Simulation summary

| Formula | Symmetry | Method | Cell volume V [Å³] | Number of atoms in the cell |
|---|---|---|---|---|
| PdSO4 | C2/c | HSE06 hybrid DFT | 355.4 | 24 |